First-principles data

KSbTeO6 (P-31c) by DFT-HSE06 -> total magnetic moment 0.00 μB per formula unit
Cs2TiMo3O12 (C2) by DFT-r2SCAN -> total spin moment 0.00 μB/formula unit
VMnFe2 (P4/mmm) by DFT-r2SCAN -> magnetic moment 5.18 μB per formula unit
Bi4SeS5 (C2/m) by r²SCAN+rVV10 -> total spin moment 0.00 μB/formula unit
Ba3PbSn4O12 (P4mm) by DFT-r2SCAN -> total spin moment 0.00 μB/formula unit
Hf2TiZnN (P4/mmm) by DFT-r2SCAN -> net magnetic moment 0.00 μB/formula unit
BiPO4 (C2) by DFT-r2SCAN -> net magnetic moment 0.00 μB per formula unit
Fe8Cd (I4/mmm) by DFT-r2SCAN (remark: another spin order may be lower) -> net moment per formula unit 21.51 μB